Computed values

r2SCAN+rVV10 gives LiCeBi2 (P4/nmm) a magnitude of the Ce spin magnetic moment with spin-orbit coupling of 1.01 Bohr magnetons.
WC predicts that YNiIn (P-62m) has an average DOS within approximately ±0.2 eV of the Fermi level of 0.792 states/eV per atom.